DFT results

At the DFT-r2SCAN level, Cu1 F6 Ta1 in #148 shows an in-plane electron effective mass m*ab of 5.7 m_e and an electron effective mass me* along the c direction of 9.3 m_e. According to r²SCAN+rVV10, I3 Ir1 in #148 has an in-plane electron effective mass m*ab of 2.7 m_e and an electron effective mass me* along the c direction of 1.3 m_e. According to r²SCAN+rVV10, Ba2MnHfTe5 in Cmc21 has a me* along a of 0.18 m_e, an electron effective mass me* along the c direction of 1.1 m_e and an electron m* (∥ b) of 3.3 m_e. At the DFT-r2SCAN level, BaCa2Zr2O7 in Imm2 shows an electron effective mass me* along the c direction of 0.48 m_e, a me* along a of 0.53 m_e and an electron m* (∥ b) of 3.9 m_e. At the r²SCAN+U level, B1 Cr3 O6 in #62 shows a me* along a of 12 m_e and an electron effective mass me* along the c direction of 37 m_e. According to r²SCAN+rVV10, C10H18Cu2N4O10 in P-1 has an electron effective mass along a direction 19° from [10−1] of 12 m_e and an electron effective mass along a direction 8° from [101] of 20 m_e. According to r²SCAN+rVV10, Au2 Cs2 Te4 Zr1 in #21 has a me* along a of 0.37 m_e, an electron effective mass me* along the c direction of 0.53 m_e and an electron m* (∥ b) of 1.8 m_e. According to DFT-r2SCAN, Ce1 S4 Th1 in #123 has an in-plane electron effective mass m*ab of 10 m_e and an electron effective mass me* along the c direction of 14 m_e. At the DFT-r2SCAN level, K1 Nd1 O3 Pd1 in #12 shows an electron m* (∥ b) of 0.18 m_e, an electron effective mass at 4° from the a axis of 12 m_e and an electron effective mass along a direction 4° from the reciprocal axis c* of 42 m_e. According to r²SCAN+rVV10, Cl6 Cu1 Hg1 Rb2 in #139 has an in-plane electron effective mass m*ab of 2.4 m_e and an electron effective mass me* along the c direction of 2.3 m_e. According to r²SCAN+U+rVV10, Cl6 K1 Mn1 Rh1 in #149 has an in-plane electron effective mass m*ab of 7.9 m_e and an electron effective mass me* along the c direction of 4.6 m_e. At the r²SCAN+rVV10 level, In2 S4 Sr1 in #70 shows a me* along a of 0.20 m_e, an electron effective mass me* along the c direction of 0.39 m_e and an electron m* (∥ b) of 0.40 m_e.